r2SCAN+DMFT at 600 K with a fixed double counting run on Co4Pd5 (#139), double counting: fixed, bands: r2scan, kelvin: 600 finished: magnetic-ion contribution to the states at the poorer edge of the DMFT gap (0 if there is no gap or a wide band sets it) = 0.00 %
r²SCAN run on berlinite (AlPO4) (P3121) finished: highest Γ-point phonon frequency without LO–TO splitting = 1232 cm⁻¹, strength of the most intense infrared absorption line from 770 to 1250 cm⁻¹, normalised to the whole-spectrum total = 35 %, integrated intensity of the strongest infrared band in the 770–1250 cm⁻¹ region = 1565 km/mol per formula unit, summed intensity of all IR-active modes within 770–1250 cm⁻¹ per unit volume = 40.01 km/mol per Å³, position of the strongest infrared absorption line in the range 770 to 1250 cm⁻¹ = 1101 cm⁻¹
rev-vdW-DF2 run on PbSTe (#186), keeping the SnSTe lattice (remark: without LO-TO splitting) finished: highest-frequency Γ mode without LO–TO splitting = 197 cm⁻¹
r²SCAN run on ZrOsGe (P-62m) finished: elastic modulus c11 = 361 GPa, elastic modulus c12 = 137 GPa, elastic modulus c13 = 157 GPa, elastic modulus c33 = 297 GPa, elastic modulus c44 = 114 GPa
r²SCAN run on TaNiB (#189), (21-30) face, without spin polarization finished: surface energy σ = 3.28 J m-2
vdW-DF-C09 run on PtCu2Al (F-43m) finished: lowest Γ-point phonon frequency excluding acoustic modes (imaginary reported as negative) = 132.1 cm⁻¹
r²SCAN run on LaIr3Sn2 (#191) finished: unscreened plasma energy of the conduction electrons = 4.74 eV, lowest bare plasma energy over all polarisations = 2.38 eV, lowest bulk plasmon energy = 13.85 eV, quasi-static Q_LSPR (−ε1/ε2) at 633 nm = 0.22, opaque-surface solar absorptance α_sol = 40 %, VLT (10 nm film) = 33 %
r2SCAN + spin-orbit coupling run on K2Cd(SeO3)2 (#166), p-type transport (remark: The holes are so heavy that they may hop rather than move in bands, which the calculation assumes) finished: maximum S²σ/τ at 300 K = 11 ×10¹⁰ W/(m K² s), maximum S²σ/τ at 600 K = 11 ×10¹⁰ W/(m K² s), maximum S²σ/τ at 900 K = 11 ×10¹⁰ W/(m K² s)
PET-OMat-S+D3(BJ) (machine-learned potential) run on In2Sb2S3Se3 (R3m), +1% biaxial strain in the (0001) plane finished: V/N = 24.5 Å3/atom
HSE run on SrBiO3 (R3) finished: theoretical smallest valence-to-conduction band separation at the same k-point = 2.96 eV
r²SCAN run on DyIr2B2 (#70), recoil-free γ-ray resonance absorption by iridium-193 finished: chemical isomer shift of Ir relative to iridium metal = 1.03 mm/s
r²SCAN run on ZrFe2Si2 (#139), (001) face, terminated by half a plane of Zr, with Si beneath finished: site-projected magnetic moment of the outermost Fe atoms = 2.44 Bohr magnetons
r²SCAN run on Rh2ZnB2 (#139) finished: E_f = -0.36 eV per atom
r²SCAN run on Hf2Ni2Rh4B (#139) finished: ε2 at 0.5 eV excluding the intraband (Drude) term = 26, ε2 at 0.75 eV excluding the intraband (Drude) term = 22, ε2 at 1 eV excluding the intraband (Drude) term = 14, ε2 at 1.25 eV excluding the intraband (Drude) term = 21, ε2 at 1.5 eV excluding the intraband (Drude) term = 30, ε2 at 2 eV excluding the intraband (Drude) term = 28
HSE12 run on Y3Sc2AlN6 (#123) finished: lowest Γ-point phonon frequency excluding acoustic modes (imaginary reported as negative) = -306.1 cm⁻¹
DFT-LDA run on HgZn2S3, film, in (11-20) orientation,, thickness: approx. 8 Å, indexing: ordered cell finished: E_vac − E_VBM = 6.18 eV
r2SCAN+rVV10 run on BaSb2O6(10-12)/AgTcO4(001) finished: work per unit area to separate the interface into two free surfaces = 0.832 J m-2, d_min (film–substrate) = 2.14 Å, interface dipole potential = 0.299 eV
r2SCAN+rVV10 run on Be4Te3S (#115) finished: ρ = 4.63 g/cm3, decomposition energy ΔEd (compound minus competing phases) = 72 meV/atom, atomisation energy per atom = 3.85 eV per atom
r2SCAN+rVV10 run on C2H6N4NaO4P (C2/c) finished: mean vibrational wavenumber of the Na sublattice = 207 cm⁻¹, mean vibrational wavenumber of the C sublattice = 1002 cm⁻¹, mean vibrational wavenumber of the P sublattice = 610 cm⁻¹, mean vibrational wavenumber of the O sublattice = 497 cm⁻¹, mean vibrational wavenumber of the N sublattice = 684 cm⁻¹, mean vibrational wavenumber of the H sublattice = 1719 cm⁻¹
r2SCAN+U+rVV10 and HSE06 run on Cs4FeO3 (#2) finished: static εr = 10.4
r²SCAN run on Ag2Mn2GeS6 (C2/m) finished: square root of the per-axis mean-square displacement (MSD) of Ag at 0 K = 0.059 Å, square root of the per-axis mean-square displacement (MSD) of Mn at 0 K = 0.048 Å, square root of the per-axis mean-square displacement (MSD) of Ge at 0 K = 0.043 Å, square root of the per-axis mean-square displacement (MSD) of S at 0 K = 0.052 Å
r²SCAN run on TlBaI3 (#63) finished: E_f = -1.52 eV per atom
vdW-DF-cx run on FrCsIn2S4 (C2) finished: hole conductivity effective mass (directional harmonic mean) = 1.537 m_e
r2SCAN + spin-orbit coupling run on BaCuPS4 (#82) finished: valence-band spin splitting = 0.00 meV, conduction-band spin splitting Δc = 6 meV
r2SCAN+rVV10 run on Na2TlNpBr6 (#146) finished: total magnetic moment per atom = 0.40 μB/atom
r²SCAN run on Sr5Ca3Si4 (#6) finished: elastic modulus c46 = -1.1 GPa
r2SCAN+rVV10 run on BiNb3Te3 (P63/m) finished: average Bader volume of Bi = 27.7 Å3, average Bader volume of Nb = 16.3 Å3, average Bader volume of Te = 33.8 Å3
r²SCAN run on MgCo3P2 (#12) finished: ε2 at 0.5 eV excluding the intraband (Drude) term = 45, ε2 at 0.75 eV excluding the intraband (Drude) term = 45, ε2 at 1 eV excluding the intraband (Drude) term = 32, ε2 at 1.25 eV excluding the intraband (Drude) term = 29, ε2 at 1.5 eV excluding the intraband (Drude) term = 28, ε2 at 2 eV excluding the intraband (Drude) term = 19
r2SCAN with HSE06 band edges run on Y2(CO3)3 (#199), copper interstitial defect, in the growth limit that most favours this defect (remark: further charges may be stable) finished: charge-state +2 formation energy (EF at the VB maximum) = -3.98 eV, charge-state +1 formation energy (EF at the VB maximum) = -2.00 eV, charge-state 0 formation energy (EF at the VB maximum) = 3.43 eV, charge-state -1 formation energy (EF at the VB maximum) = 8.22 eV
r²SCAN run on CaNi3AlB (#191) finished: elastic modulus c11 = 202 GPa, elastic modulus c12 = 108 GPa, elastic modulus c13 = 77.2 GPa, elastic modulus c33 = 302 GPa, elastic modulus c44 = 74.1 GPa
r2SCAN+U run on Li3Al2CrO6 (C2/m) finished: Curie–Weiss θ = -12 K
r²SCAN run on LaMgPd2P2 (#164) finished: centre of gravity of the occupied P 3p states with respect to the Fermi energy = -3.37 eV